First-principles data

Task: estimate the DFT-r2SCAN result for FeMgIn3 intermetallic [No. 221] (remark: not the ground state; doubtful).
Answer: E_f 0.4 eV per atom

Q: What does r2SCAN with HSE06 band edges give for interstitial Ag in AgCu3O2 [R-3m] (in the growth that favours it most)?
A: The midgap formation energy is 1.12 eV.